DFT results

Task: estimate the r2SCAN result for Sc6SnGe2Te3 in C2/m.
Answer: electrons per atom (filled shells, Ge 4s) 1.5, band centre from the Fermi level (filled shells, Ge 4s) -8.20 eV, electrons per atom (filled shells, Ge 4p) 3.5, band centre from the Fermi level (filled shells, Ge 4p) -1.75 eV, electrons per atom (filled shells, Te 5s) 1.7 and band centre from the Fermi level (filled shells, Te 5s) -11.96 eV

Q: What does r²SCAN+rVV10 give for C18H11O7PRe2 in P-1?
A: The electrons per atom (filled shells, P 3p) is 2.6, the band centre from the valence band top (filled shells, P 3p) is -4.53 eV, the electrons per atom (filled shells, O 2p) is 4.4 and the band centre from the valence band top (filled shells, O 2p) is -6.29 eV.